{"formula": "AlHf₄Ge₇", "sg": "I4̄m2", "xc": "DFT-r2SCAN", "electric field gradient (EFG) V_zz at aluminum nuclei [×10²¹ V/m²]": -1.88, "quadrupole asymmetry parameter for aluminum": 0.00, "Al quadrupolar coupling constant C_Q (absolute value) [MHz]": 6.68, "max. NQR freq. (Al) [MHz]": 2.00}
{"formula": "AuPdCa", "sg": "Imma", "xc": "DFT-r2SCAN", "electric field gradient (EFG) V_zz at calcium nuclei [×10²¹ V/m²]": 0.10, "quadrupole asymmetry parameter for calcium": 0.41, "Ca quadrupolar coupling constant C_Q (absolute value) [MHz]": 0.099, "max. NQR freq. (Ca) [MHz]": 0.021, "electric field gradient (EFG) V_zz at palladium nuclei [×10²¹ V/m²]": -11.3, "quadrupole asymmetry parameter for palladium": 0.09}
{"formula": "ScZr2P", "sg": "Cmcm", "xc": "DFT-r2SCAN", "electric field gradient (EFG) V_zz at scandium nuclei [×10²¹ V/m²]": -2.35, "quadrupole asymmetry parameter for scandium": 0.84, "Sc quadrupolar coupling constant C_Q (absolute value) [MHz]": 12.5, "max. NQR freq. (Sc) [MHz]": 2.48, "electric field gradient (EFG) V_zz at zirconium nuclei [×10²¹ V/m²]": 1.53, "quadrupole asymmetry parameter for zirconium": 0.50}
{"formula": "Ga₄RhCa", "sg": "Cmcm", "xc": "DFT-r2SCAN", "electric field gradient (EFG) V_zz at calcium nuclei [×10²¹ V/m²]": 1.91, "quadrupole asymmetry parameter for calcium": 0.09, "Ca quadrupolar coupling constant C_Q (absolute value) [MHz]": 1.89, "max. NQR freq. (Ca) [MHz]": 0.404, "electric field gradient (EFG) V_zz at rhodium nuclei [×10²¹ V/m²]": 3.93, "quadrupole asymmetry parameter for rhodium": 0.79}
{"formula": "Ir₄BaS₈", "sg": "C2/m", "xc": "DFT-r2SCAN", "electric field gradient (EFG) V_zz at barium nuclei [×10²¹ V/m²]": -19.4, "quadrupole asymmetry parameter for barium": 0.89, "Ba quadrupolar coupling constant C_Q (absolute value) [MHz]": 111, "max. NQR freq. (Ba) [MHz]": 62.2}
{"formula": "Y₂CTe", "sg": "P6₃/mmc", "xc": "DFT-r2SCAN", "electric field gradient (EFG) V_zz at yttrium nuclei [×10²¹ V/m²]": 1.46, "quadrupole asymmetry parameter for yttrium": 0.00, "electric field gradient (EFG) V_zz at carbon nuclei [×10²¹ V/m²]": 0.31, "quadrupole asymmetry parameter for carbon": 0.00, "electric field gradient (EFG) V_zz at tellurium nuclei [×10²¹ V/m²]": 10.5, "quadrupole asymmetry parameter for tellurium": 0.00}
{"formula": "KLaSi(CN2)4", "sg": "P21212", "xc": "DFT-r2SCAN", "electric field gradient (EFG) V_zz at potassium nuclei [×10²¹ V/m²]": -2.14, "quadrupole asymmetry parameter for potassium": 0.47, "K quadrupolar coupling constant C_Q (absolute value) [MHz]": 3.12, "max. NQR freq. (K) [MHz]": 1.61, "electric field gradient (EFG) V_zz at lanthanum nuclei [×10²¹ V/m²]": -4.68, "quadrupole asymmetry parameter for lanthanum": 0.65}
{"formula": "Co5V2O8(OH)4", "sg": "C2/m", "xc": "r2SCAN+U", "electric field gradient (EFG) V_zz at vanadium nuclei [×10²¹ V/m²]": -1.44, "quadrupole asymmetry parameter for vanadium": 0.54, "V quadrupolar coupling constant C_Q (absolute value) [MHz]": 1.81, "max. NQR freq. (V) [MHz]": 0.376, "electric field gradient (EFG) V_zz at hydrogen nuclei [×10²¹ V/m²]": 4.14, "quadrupole asymmetry parameter for hydrogen": 0.02}
{"formula": "MgEuCsTe₃", "sg": "Cmcm", "xc": "r2SCAN+rVV10", "electric field gradient (EFG) V_zz at cesium nuclei [×10²¹ V/m²]": 2.21, "quadrupole asymmetry parameter for cesium": 0.10, "Cs quadrupolar coupling constant C_Q (absolute value) [MHz]": 0.183, "max. NQR freq. (Cs) [MHz]": 0.039, "electric field gradient (EFG) V_zz at europium nuclei [×10²¹ V/m²]": 1.93, "quadrupole asymmetry parameter for europium": 0.89}
{"formula": "Mo₂TaTe₂Se₄", "sg": "P3m1", "xc": "r2SCAN+rVV10", "electric field gradient (EFG) V_zz at tantalum nuclei [×10²¹ V/m²]": -14.2, "quadrupole asymmetry parameter for tantalum": 0.00, "Ta quadrupolar coupling constant C_Q (absolute value) [MHz]": 1087, "max. NQR freq. (Ta) [MHz]": 233}
{"formula": "Pt₈Ta", "sg": "I4/mmm", "xc": "DFT-r2SCAN", "electric field gradient (EFG) V_zz at tantalum nuclei [×10²¹ V/m²]": -2.50, "quadrupole asymmetry parameter for tantalum": 0.00, "Ta quadrupolar coupling constant C_Q (absolute value) [MHz]": 191, "max. NQR freq. (Ta) [MHz]": 41.0}
{"formula": "PtRhLaCa", "sg": "Amm2", "xc": "DFT-r2SCAN", "electric field gradient (EFG) V_zz at rhodium nuclei [×10²¹ V/m²]": 6.34, "quadrupole asymmetry parameter for rhodium": 0.84}